crystal  symmetry  method  result
CoRuZnGa  I-4m2, no. 119  DFT-r2SCAN  largest sphere-integrated spin magnetisation 1.68 μB
Ti2Fe2Ru2GaAl  P-4m2  DFT-r2SCAN  largest sphere-integrated spin magnetisation 1.91 μB; energy difference E_non-AM − EAM between the most stable non-altermagnetic and altermagnetic orders -73 meV per magnetic atom
LiO3  Imm2  DFT-r2SCAN  largest sphere-integrated spin magnetisation 0.27 μB
Sc2FeGa8  P4/mmm  DFT-r2SCAN  largest sphere-integrated spin magnetisation 1.87 μB